Calculations on a film, in (010) orientation, of BaZnP (about 12 Å thick (on the ordered crystal's own axes), with Cu for the outermost Zn) with DFT (PBEsol) yield an ionization energy of 2.79 eV.
Calculations on the (01-1) surface of K2PbO2 in P-1 (ending in 2 K over K2PbO3, from the bulk band edges) with r2SCAN meta-GGA yield a surface ionization energy of 3.57 eV.
Calculations on a Ca₂ZrSnS₆(010) slab in #14 (10.5 Å film) with r2SCAN meta-GGA yield a surface ionization energy of 6.31 eV.
Calculations on a Bi₃SbS₆(102̄) slab in #11 with r2SCAN+rVV10 yield a surface ionization energy of 5.47 eV.
Calculations on a 2D form of MoSSe with DFT-LDA (remark: doubtful) yield an ionization energy of 6.25 eV.
With r2SCAN+U, we obtain for the (310) surface of DyCrWO6 in Pna21 (remark: 4f levels left out) a surface ionization energy of 5.96 eV.
Calculations on a Cs₂KFeF₆ double perovskite(100) slab (outermost layer F, subsurface 2 Cs, from the bulk band edges) with HSE06 hybrid DFT yield a surface ionization energy of 7.28 eV.
Calculations on a Be₂NH(011̄2) slab in #166 with r2SCAN meta-GGA yield a surface ionization energy of 5.59 eV.
With HSE06 hybrid DFT, we obtain for an ordered Sn₀.₇₅Ge₀.₂₅O₂(001) slab in #71 (outermost layer 2 O, subsurface Sn₃GeO₄, from the bulk band edges) a surface ionization energy of 8.89 eV.
Calculations on the (11-20) surface of Zn5TeSe4 in R3m (ending in Zn5TeSe4 over Zn5TeSe4, from the bulk band edges) with HSE06 hybrid DFT yield a surface ionization energy of 5.39 eV.
With HSE06 hybrid DFT, we obtain for an Al(OH)₂Br·2H₂O(110) slab in #15 (outermost layer H, subsurface Br, from the bulk band edges) a surface ionization energy of 8.38 eV.
With r2SCAN meta-GGA, we obtain for the (001) surface of Lu2TiO5 in Pnma (ending in LuO over O, from the bulk band edges) a surface ionization energy of 5.67 eV.
Calculations on the (331) surface of Tl2PtCl6 in Fm-3m (ending in 2 Cl (out of TlCl3) over TlCl (out of TlCl3) and Pt, from the bulk band edges) with r2SCAN+rVV10 yield a surface ionization energy of 7.25 eV.
Calculations on a Na₂MgCl₄(010) slab in #55 (outermost layer Cl, subsurface Na, from the bulk band edges) with r2SCAN meta-GGA yield a surface ionization energy of 7.23 eV.
Calculations on an As₂Te₂Se(0001) slab in #166 with r2SCAN+rVV10 yield a surface ionization energy of 5.07 eV.
Calculations on a RbAuSe(100) slab in #63 (10.1 Å film) with DFT (PBEsol) yield a surface ionization energy of 4.23 eV.
Calculations on a Sr₂SnVO₆(111) slab in #14 (outermost layer O (out of 4 O), subsurface 3 O (out of 4 O) and O, from the bulk band edges) with r2SCAN+U yield a surface ionization energy of 5.22 eV.
Calculations on the (10-1) surface of Ba5SrO6 in C2/m (ending in Ba5SrO6 over Ba5SrO6, from the bulk band edges) with r2SCAN meta-GGA yield a surface ionization energy of 3.41 eV.
With HSE06+D3, we obtain for a 2D form of In₃Ga₃SeTe₅ in #8 (1 layer) (remark: doubtful) a surface ionization energy of 5.50 eV.
With r2SCAN+rVV10, we obtain for an Ag₂SnTe₂Se(100) slab in #36 a surface ionization energy of 5.06 eV.
Calculations on a CsLiTeCl₆(112̄0) slab in #149 (9.9 Å film) with r2SCAN meta-GGA yield a surface ionization energy of 6.50 eV.
With HSE06 hybrid DFT, we obtain for the (111) surface of Ag2CdGeTeSe3 in Cm (ending in Se over Ge, Se and Ag, from the bulk band edges) a surface ionization energy of 5.56 eV.
Calculations on the (010) surface of KSmP4O12 in C2/c (ending in 2 O over 2 O, from the bulk band edges) with r2SCAN meta-GGA (remark: 4f levels left out) yield a surface ionization energy of 7.89 eV.
With HSE06 hybrid DFT, we obtain for a UO₂(OH)₂(010) slab in #64 (outermost layer OH, subsurface O, from the bulk band edges) a surface ionization energy of 7.70 eV.